DFT results

Task: estimate the r²SCAN result for Ba<sub>2</sub>IrAuZn<sub>6</sub> intermetallic [Fm-3m, #225].
Answer: states at the Fermi level per eV per atom of its element (Ba 5d) 1.04, states at the Fermi level per eV per atom of its element (Ir 5d) 0.35, states at the Fermi level per eV per atom of its element (Au 5d) 0.039 and states at the Fermi level per eV per atom of its element (Zn 3d) 0.005

Task: estimate the r²SCAN result for Mg<sub>6</sub>Ag<sub>2</sub>Zn intermetallic [Immm, #71].
Answer: states at the Fermi level per eV per atom of its element (Ag 4d) 0.023 and states at the Fermi level per eV per atom of its element (Zn 3d) 0.004

Task: estimate the r²SCAN+rVV10 result for the barium gold phosphide BaAu<sub>2</sub>P [I-4m2, #119].
Answer: states at the Fermi level per eV per atom of its element (Ba 5d) 0.51, states at the Fermi level per eV per atom of its element (Au 5d) 0.088 and states at the Fermi level per eV per atom of its element (P 3p) 0.40

Q: What does r²SCAN give for the niobium oxide NbO<sub>2</sub> [P2/c, #13]?
A: The states at the Fermi level per eV per atom of its element (Nb 4d) is 0.47 and the states at the Fermi level per eV per atom of its element (O 2p) is 0.032.

Task: estimate the r²SCAN+rVV10 result for the cesium rhodium neptunium selenide Cs<sub>2</sub>RhNp<sub>2</sub>Se<sub>6</sub> [P-1, #2].
Answer: states at the Fermi level per eV per atom of its element (Rh 4d) 0.10, states at the Fermi level per eV per atom of its element (Np 6d) 0.065, states at the Fermi level per eV per atom of its element (Np 5f) 0.84 and states at the Fermi level per eV per atom of its element (Se 4p) 0.083

Q: What does r²SCAN+rVV10 give for La<sub>6</sub>GeTe<sub>5</sub> [C2/m, #12]?
A: The states at the Fermi level per eV per atom of its element (La 5d) is 0.78, the states at the Fermi level per eV per atom of its element (La 4f) is 0.14, the states at the Fermi level per eV per atom of its element (Ge 4s) is 0.002, the states at the Fermi level per eV per atom of its element (Ge 4p) is 0.097, the states at the Fermi level per eV per atom of its element (Te 5s) is 0.003 and the states at the Fermi level per eV per atom of its element (Te 5p) is 0.064.

Task: estimate the r²SCAN result for LaAgAl<sub>2</sub> intermetallic [R-3m, #166].
Answer: states at the Fermi level per eV per atom of its element (La 5d) 0.93, states at the Fermi level per eV per atom of its element (La 4f) 0.081, states at the Fermi level per eV per atom of its element (Ag 4d) 0.068 and states at the Fermi level per eV per atom of its element (Al 3p) 0.34

Q: What does r²SCAN give for the calcium cobalt tin germanide CaCo<sub>4</sub>Sn<sub>4</sub>Ge<sub>2</sub> [I-42m, #121]?
A: The states at the Fermi level per eV per atom of its element (Ca 3d) is 0.14, the states at the Fermi level per eV per atom of its element (Co 3d) is 0.77, the states at the Fermi level per eV per atom of its element (Sn 5s) is 0.026, the states at the Fermi level per eV per atom of its element (Sn 5p) is 0.18, the states at the Fermi level per eV per atom of its element (Ge 4s) is 0.031 and the states at the Fermi level per eV per atom of its element (Ge 4p) is 0.22.

Task: estimate the r²SCAN result for Y<sub>3</sub>PdZn<sub>3</sub> intermetallic [Imm2, #44].
Answer: states at the Fermi level per eV per atom of its element (Y 4d) 1.15, states at the Fermi level per eV per atom of its element (Pd 4d) 0.13 and states at the Fermi level per eV per atom of its element (Zn 3d) 0.011

Task: estimate the r²SCAN+rVV10 result for the cobalt iridium telluride Co<sub>5</sub>IrTe<sub>12</sub> [C2/m, #12].
Answer: states at the Fermi level per eV per atom of its element (Co 3d) 0.55, states at the Fermi level per eV per atom of its element (Ir 5d) 0.37, states at the Fermi level per eV per atom of its element (Te 5s) 0.010 and states at the Fermi level per eV per atom of its element (Te 5p) 0.38

Task: estimate the r²SCAN result for LaHg<sub>2</sub> intermetallic [P6/mmm, #191].
Answer: states at the Fermi level per eV per atom of its element (La 5d) 1.13, states at the Fermi level per eV per atom of its element (La 4f) 0.16 and states at the Fermi level per eV per atom of its element (Hg 5d) 0.020

Q: What does r²SCAN give for YHfIn6 [P4/mmm]?
A: The states at the Fermi level per eV per atom of its element (Y 4d) is 0.38, the states at the Fermi level per eV per atom of its element (Hf 5d) is 0.57, the states at the Fermi level per eV per atom of its element (In 5s) is 0.075 and the states at the Fermi level per eV per atom of its element (In 5p) is 0.17.

Q: What does r²SCAN give for TiNi6Zn5 [P2/m]?
A: The states at the Fermi level per eV per atom of its element (Ti 3d) is 0.87, the states at the Fermi level per eV per atom of its element (Ni 3d) is 0.35 and the states at the Fermi level per eV per atom of its element (Zn 3d) is 0.009.

Q: What does r²SCAN+rVV10 give for the plutonium antimonide PuSb [Fm-3m, #225]?
A: The states at the Fermi level per eV per atom of its element (Pu 6d) is 0.12, the states at the Fermi level per eV per atom of its element (Pu 5f) is 0.39, the states at the Fermi level per eV per atom of its element (Sb 5s) is 0.001 and the states at the Fermi level per eV per atom of its element (Sb 5p) is 0.043.

Task: estimate the r²SCAN result for Ba2LaIrO6 [R-3].
Answer: states at the Fermi level per eV per atom of its element (Ba 5d) 0.057, states at the Fermi level per eV per atom of its element (La 5d) 0.12, states at the Fermi level per eV per atom of its element (La 4f) 0.037, states at the Fermi level per eV per atom of its element (Ir 5d) 1.54 and states at the Fermi level per eV per atom of its element (O 2p) 0.16

Task: estimate the r²SCAN result for Ti<sub>3</sub>C<sub>2</sub>O [C2/m, #12].
Answer: states at the Fermi level per eV per atom of its element (Ti 3d) 0.63, states at the Fermi level per eV per atom of its element (C 2p) 0.075 and states at the Fermi level per eV per atom of its element (O 2p) 0.10

Task: estimate the r²SCAN result for Ca<sub>2</sub>PtAg intermetallic [Fm-3m, #225].
Answer: states at the Fermi level per eV per atom of its element (Ca 3d) 0.57, states at the Fermi level per eV per atom of its element (Pt 5d) 0.12 and states at the Fermi level per eV per atom of its element (Ag 4d) 0.020

Q: What does r²SCAN give for BaZnSn<sub>3</sub> intermetallic [I4mm, #107]?
A: The states at the Fermi level per eV per atom of its element (Ba 5d) is 0.27, the states at the Fermi level per eV per atom of its element (Zn 3d) is 0.011, the states at the Fermi level per eV per atom of its element (Sn 5s) is 0.058 and the states at the Fermi level per eV per atom of its element (Sn 5p) is 0.37.

Q: What does r²SCAN give for La<sub>5</sub>Ga<sub>2</sub>Bi intermetallic [I4/mcm, #140]?
A: The states at the Fermi level per eV per atom of its element (La 5d) is 0.84, the states at the Fermi level per eV per atom of its element (La 4f) is 0.083, the states at the Fermi level per eV per atom of its element (Ga 4s) is 0.015, the states at the Fermi level per eV per atom of its element (Ga 4p) is 0.28, the states at the Fermi level per eV per atom of its element (Bi 6s) is 0.009 and the states at the Fermi level per eV per atom of its element (Bi 6p) is 0.11.

Q: What does r²SCAN give for Cu2Au2Si [Fmm2]?
A: The states at the Fermi level per eV per atom of its element (Cu 3d) is 0.057, the states at the Fermi level per eV per atom of its element (Au 5d) is 0.046 and the states at the Fermi level per eV per atom of its element (Si 3p) is 0.23.

Task: estimate the r²SCAN result for the magnesium platinum aluminum silicide Mg<sub>2</sub>Pt<sub>4</sub>AlSi<sub>3</sub> [P-4m2, #115].
Answer: states at the Fermi level per eV per atom of its element (Pt 5d) 0.30, states at the Fermi level per eV per atom of its element (Al 3p) 0.35 and states at the Fermi level per eV per atom of its element (Si 3p) 0.58

Q: What does r²SCAN give for MoCoPt<sub>6</sub> intermetallic [C2/m, #12]?
A: The states at the Fermi level per eV per atom of its element (Mo 4d) is 0.92, the states at the Fermi level per eV per atom of its element (Co 3d) is 0.52 and the states at the Fermi level per eV per atom of its element (Pt 5d) is 0.57.

Q: What does r²SCAN give for the nickel palladium arsenide NiPdAs<sub>4</sub> [P2<sub>1</sub>/c, #14]?
A: The states at the Fermi level per eV per atom of its element (Ni 3d) is 0.18, the states at the Fermi level per eV per atom of its element (Pd 4d) is 0.069, the states at the Fermi level per eV per atom of its element (As 4s) is 0.020 and the states at the Fermi level per eV per atom of its element (As 4p) is 0.21.

Q: What does r²SCAN give for the zirconium cobalt boride ZrCo<sub>3</sub>B [Pm-3m, #221]?
A: The states at the Fermi level per eV per atom of its element (Zr 4d) is 0.050, the states at the Fermi level per eV per atom of its element (Co 3d) is 0.40 and the states at the Fermi level per eV per atom of its element (B 2p) is 0.049.